Computed values

Within r²SCAN, ZrTiFe<sub>4</sub> [#164] is found to have a volume of the conventional unit cell of 169.8 Å³, a number of formula units Z of 2 and a volume per atom of 14.15 Å³.
Within r²SCAN, Ti<sub>2</sub>WAl [#123] is found to have a unit-cell volume (4 atoms) of 64.40 Å³.
Within SevenNet-l3i5 (machine-learned potential), HfTiNb2O8 [Cm] is found to have a cell volume of 311.7 Å³ and a number of atoms in the cell of 24.
Mn<sub>3</sub>Fe<sub>2</sub>Si<sub>3</sub> [#224] was studied in r²SCAN, where its volume of the unit cell equals 169.9 Å³, its number of atoms in the cell equals 16 and its volume per atom equals 10.62 Å³.
Within r²SCAN+rVV10, BaAgAuGeS<sub>4</sub> [#5] is found to have a unit-cell volume of 383.8 Å³, a number of formula units Z of 2 and a volume per atom of 23.99 Å³.
Within PBE+U, SrVMn2O7 [Pmmn] is found to have a volume of the conventional unit cell (22 atoms) of 318.1 Å³ and a volume per atom of 14.46 Å³.
PtO [#216] was studied in OFR2, where its volume of the conventional unit cell equals 115.5 Å³, its number of formula units Z equals 4 and its volume per atom equals 14.44 Å³.
Within PBE+U, Sr3Fe2TeO9 [P-3m1] is found to have a volume of the conventional unit cell of 191.4 Å³ and a number of formula units Z of 1.
Within r²SCAN+U, Cu<sub>2</sub>CoSiO<sub>5</sub> [#4] is found to have a cell volume V of 397.4 Å³ and a number of atoms in the cell of 36.
Within r²SCAN, RbH2AsO3Se [Cm] is found to have a volume of the unit cell of 271.8 Å³, a number of atoms in the cell of 16 and a volume per atom of 16.99 Å³.
Within PET-OMAD-S (machine-learned potential), LaMo<sub>2</sub>Si<sub>2</sub>C [#123] is found to have a volume of the conventional unit cell (Z = 1) of 96.00 Å³.
Sc<sub>6</sub>AsSe<sub>5</sub> [#12] was studied in GGA-PBEsol, where its unit-cell volume (24 atoms) equals 473.0 Å³.
MnCdCl<sub>2</sub> [#12] was studied in WC, where its conventional cell volume equals 172.2 Å³, its number of atoms in the cell equals 8 and its volume per atom equals 21.53 Å³.
Within r²SCAN+rVV10, NbS<sub>3</sub> [#11] is found to have a volume of the conventional unit cell of 145.4 Å³ and a number of formula units Z of 2.
Within r²SCAN, TiZnGa [#194] is found to have a unit cell volume (6 atoms) of 90.35 Å³.
Within GGA-PBEsol, LiAgScAlSe<sub>4</sub> [#40] is found to have a volume of the conventional unit cell of 793.6 Å³ and a number of atoms in the cell of 32.
Within r²SCAN+U, CaW(PO<sub>4</sub>)<sub>2</sub> [#12] is found to have a volume of the conventional unit cell of 302.6 Å³ and a number of formula units Z of 2.
Hg<sub>2</sub>ZnTe<sub>3</sub> [#156] was studied in PET-OMAD-S (machine-learned potential), where its unit-cell volume (6 atoms) equals 194.2 Å³.
Ba<sub>2</sub>RuInO<sub>6</sub> [#225] was studied in r²SCAN (remark: not the ground state), where its cell volume (Z = 4) equals 554.6 Å³.
Within PET-OMat-S (machine-learned potential), MnCoAl<sub>2</sub> [#123] is found to have a conventional cell volume of 48.63 Å³ and a number of formula units Z of 1.
Within GGA-PBEsol, ordered Ba<sub>0.5</sub>Sr<sub>0.5</sub>NiRuGe<sub>2</sub> [#21] is found to have a volume of the conventional unit cell (20 atoms) of 379.0 Å³ and a volume per atom of 18.95 Å³.
Sn<sub>2</sub>CdZnO<sub>4</sub> [#123] was studied in PBE+D3(BJ), where its volume of the conventional unit cell equals 113.1 Å³, its number of formula units Z equals 1 and its volume per atom equals 14.14 Å³.
Within r²SCAN, Mg<sub>2</sub>PtAg [#65] is found to have a cell volume V of 132.3 Å³, a number of formula units Z of 2 and a volume per atom of 16.54 Å³.
Within PET-OMAD-S (machine-learned potential), Nb<sub>3</sub>Mo [#12] is found to have a unit cell volume of 135.4 Å³ and a number of formula units Z of 2.